Compound  Space group  System  Functional  Remark  Result
BaBF₁₀P  P6̄2m  electrons  HSE06+SOC  -  Seebeck coefficient S at T = 900 K and doping concentration 1e+18 cm⁻³ -574 μV/K; Seebeck coefficient S at T = 900 K and doping concentration 1e+19 cm⁻³ -377 μV/K; Seebeck coefficient S at T = 900 K and doping concentration 1e+20 cm⁻³ -189 μV/K
Y6CTe3Se2  C2/m  -  r2SCAN+rVV10  -  C44 58.2 GPa; C55 59.2 GPa; C66 47.4 GPa; C15 -18.5 GPa; C25 19.1 GPa; C35 2.0 GPa
CdLaCsSe₃  Cmcm  -  r2SCAN+rVV10  -  centroid of the occupied Cd 4d PDOS (E_VBM = 0) -7.84 eV; 4p-projected electron count per Se site in the occupied bands 4.9; centroid of the occupied Se 4p PDOS (E_VBM = 0) -1.27 eV
Sn₃Na₄F₁₀  C2/c  -  HSE  -  theoretical minimum direct band gap 4.62 eV; bandgap calculated with spin–orbit coupling (SOC) 4.21 eV; theoretical lowest direct bandgap including spin-orbit interaction 4.61 eV
tetragonal silicon disulfide  I4̄2d  native Si interstitial  HSE  further charges may be stable  (4+/2+) CTL above the VBM 0.18 eV; (4+/2+) CTL below the CBM 4.03 eV; (2+/0) CTL above the VBM 2.08 eV; (2+/0) CTL below the CBM 2.12 eV; (0/−) CTL above the VBM 2.62 eV; (0/−) CTL below the CBM 1.59 eV
ThSrP₂S₈  P4₂/mbc  at 300 K  r2SCAN+rVV10  -  phonon thermal conductivity in the a direction inside one 100 nm grain 0.85 W/m-K; single-grain lattice thermal conductivity κl (b axis, 100 nm grain) 0.85 W/m-K; grain-interior phonon thermal conductivity parallel to c at 100 nm grain size 1.4 W/m-K
BaTeSe  Imm2  -  r2SCAN+rVV10  -  mean Bader basin volume V_Bader of Ba 28.9 Å^3; mean Bader basin volume V_Bader of Te 40.9 Å^3; mean Bader basin volume V_Bader of Se 36.0 Å^3
Cd₇MgO₈  P3m1  -  DD-r2SCANH with spin-orbit coupling  -  theoretical VBM–CBM gap 1.77 eV
TcSr₂Na₃O₆  C2/m  -  r²SCAN  -  magnetization M 0.00 μB per atom
CePu2N4  Fd-3m  -  HSE  -  theoretical VBM–CBM gap 1.04 eV
Ca₂Sb₃  Pnna  -  r2SCAN+rVV10  -  N(EF) 0.20 per eV per atom
cubic Rb₂O(111) with a rhombohedral AlF₃(0001) overlayer  -  -  r2SCAN+rVV10 with HSE06 band edges  -  valence band offset (AlF₃ relative to Rb₂O) -6.93 eV; conduction band offset (AlF₃ relative to Rb₂O) 1.07 eV
ZnMgSe₂  Pmn2₁  substitutional Li on the Zn site, in the growth that favours it most  r2SCAN+rVV10 with HSE06 band edges  further charges may be stable  ΔEf(q = 0) with the Fermi energy at the VBM 0.99 eV; ΔEf(q = -1) with the Fermi energy at the VBM 1.53 eV
Zr2HfIn3  P4/mmm  -  r²SCAN  -  c-axis resistivity–mean free path product 20.53 10⁻¹⁶ Ω m²
CuAl3Se5  P1  -  r²SCAN  -  bulk modulus B0 46 GPa
C₁₁H₁₂N₂S  P1̄  -  r2SCAN+rVV10  -  E_form -0.05 eV/atom
I41/amd ZrSiO4(100) on P42/mnm TiO2(110)  -  -  r2SCAN+rVV10 with HSE06 band edges  -  valence band offset (ZrSiO₄ relative to TiO₂) -1.59 eV; conduction band offset (ZrSiO₄ relative to TiO₂) 1.52 eV
AlN (aluminum nitride)  -  substitutional Ca on the Al site next to substitutional Si on the Al site  r²SCAN  -  binding energy (Ca_Al⁺ + Si_Al⁺ -> (Ca_Al–Si_Al)²⁺, isolated defects minus complex) -0.08 eV; binding energy (Ca_Al⁰ + Si_Al⁺ -> (Ca_Al–Si_Al)⁺, isolated defects minus complex) 0.35 eV; binding energy (Ca_Al⁻ + Si_Al⁺ -> (Ca_Al–Si_Al)⁰, isolated defects minus complex) 0.69 eV
Mn₂Fr₂BrCl₅  Amm2  -  r²SCAN  not the ground state  softest optical mode frequency at q = 0 (negative if unstable) 25.95 cm^-1
MgHg3SSe2Te  Cm  -2.4% biaxial strain in the (100) plane  GGA-PBEsol  without LO-TO splitting  highest-frequency Γ mode without LO–TO splitting 347 cm^-1
Ga₄SrS₇  Pmn2₁  at 600 K  r²SCAN  -  cubic anharmonic force as a percentage of the harmonic force at classical thermal displacements 25; percentage contribution of four-phonon processes to the scattering of heat-carrying phonons 24; percentage of κ_lat carried by phonon coherences 41
AgP₃S₆  P2/c  holes  r2SCAN+SOC  -  maximum PF/τ at 300 K 15 ×10¹⁰ W/(m K² s); maximum PF/τ at 600 K 25 ×10¹⁰ W/(m K² s); maximum PF/τ at 900 K 27 ×10¹⁰ W/(m K² s)
Ga₄PtRh₃Sr₂  P4̄m2  -  r²SCAN  -  450 nm reflectance 54 %; 550 nm reflectance 59 %; 633 nm reflectance 63 %; 650 nm reflectance 63 %
Na2LiUCl6  R3  -  HSE  -  theoretical minimum direct band gap 3.41 eV
V₃RhCa₄O₁₂  P1̄  -  r2SCAN+U  -  maximum magnetic moment on an individual atom 0.75 Bohr magnetons; saturation magnetisation μ_0M_s 0.00 T; magnetic energy difference ΔE = E_other − EFM (lowest-energy other order) -1.1 meV per magnetic atom
monoclinic TaTe₂(201̄)/cubic ScF₃(110) interface  -  -  r2SCAN+rVV10  -  minimum interfacial distance 3.24 Å; interfacial dipole -0.106 eV
CuAlTe1.25Se0.75  I-42d  random alloy  HSE  -  bandgap calculated with spin–orbit coupling (SOC) 1.91 eV; theoretical bandgap bowing coefficient b 1.20 eV
Ta₂SnMg₂O₈  C2/c  -  r²SCAN  -  Mg-site Vzz 1.55 ×10²¹ V/m²; electric field gradient asymmetry η at the magnesium nucleus 0.51; absolute value of the nuclear quadrupole coupling constant of magnesium 7.47 MHz; highest ν_NQR(Mg) 2.14 MHz; Sn-site Vzz -3.40 ×10²¹ V/m²; electric field gradient asymmetry η at the tin nucleus 0.42
PdK₂P₂ (041) surface  Cmcm  -  r2SCAN+rVV10  -  electron work function 1.96 eV
TiNb(PO₄)₃ (niobium titanium phosphate)  R3c  -  r2SCAN shifted to the HSE06 gap  -  ordinary refractive index at 589 nm 1.87; index of refraction for c-polarized light (589 nm) 1.84
Ca₂Ga₂SiO₈H₂  I4̄2m  -  r²SCAN  -  ε∞ 2.88; ε_ion 4.64; index of refraction (n) 1.70; double refraction 0.000; reflectivity below the band gap 0.067; αel 16.3 Å³ per formula unit
InKCs₂I₄  P2/m  -  GGA-PBEsol  -  softest optical mode frequency at q = 0 (negative if unstable) 19.46 cm^-1; ⟨ε∞⟩ 3.603; n_avg (long-wavelength limit, mean over directions) 1.898